Simulation summary

compound	symmetry	case	functional	remark	result	experiment
Tb<sub>4</sub>PmN<sub>5</sub>	I4/m	-	DFT (r2SCAN)	4f levels left out	theoretical E<sub>g</sub>^dir 0.51 eV	-
Ce<sub>2</sub>SiCl<sub>2</sub>	R-3m	-	hybrid DFT (HSE06)	-	theoretical E<sub>g</sub>^dir 0.64 eV	-
NiPO4	#5	-	hybrid DFT (HSE06)	-	theoretical E<sub>g</sub>^dir 1.51 eV	-
Nd<sub>3</sub>NaSiS<sub>7</sub>	P6<sub>3</sub>	-	DFT (r2SCAN)	4f levels left out	theoretical E<sub>g</sub>^dir 2.46 eV	-
GaCuAc<sub>2</sub>O<sub>6</sub>	P4/mmm	-	hybrid DFT (HSE06)	-	theoretical E<sub>g</sub>^dir 2.26 eV; theoretical E<sub>g</sub>^SOC 1.95 eV	-
tetragonal TiBaO<sub>3</sub>	-	on the r2SCAN structure	CAM-B3LYP	-	theoretical E<sub>g</sub>^dir 6.78 eV	smallest direct gap 3.05 eV (298 K, optical absorption)
BaZnC<sub>2</sub>O<sub>6</sub>	R-3c	-	hybrid DFT (HSE06)	-	theoretical E<sub>g</sub>^dir 5.98 eV; crystal density 4.26 g/cc; energy above the convex hull of competing phases 29 meV atom⁻¹	-
Rb2ReI2Cl4	C2/m	-	hybrid DFT (HSE06)	-	theoretical E<sub>g</sub>^dir 2.89 eV	-
Ga<sub>2</sub>RbCsAs<sub>2</sub>O<sub>7</sub>	Imm2	-	hybrid DFT (HSE06)	-	theoretical E<sub>g</sub>^dir 4.91 eV; theoretical E<sub>g</sub>^SOC 4.81 eV	-
C<sub>6</sub>H<sub>13</sub>ClN<sub>2</sub>	Cmc2<sub>1</sub>	-	hybrid DFT (HSE06)	-	theoretical E<sub>g</sub>^dir 6.25 eV; theoretical E<sub>g</sub>^SOC 6.25 eV	-
Nb<sub>2</sub>BeLi<sub>2</sub>O<sub>5</sub>	R3m	-	hybrid DFT (HSE06)	-	theoretical E<sub>g</sub>^dir 2.59 eV; theoretical E<sub>g</sub>^SOC 2.53 eV	-
BiCaLi	P-62m	-	hybrid DFT (HSE06)	-	theoretical E<sub>g</sub>^dir 1.19 eV; theoretical E<sub>g</sub>^SOC 0.61 eV; theoretical direct band gap with SOC 0.61 eV	-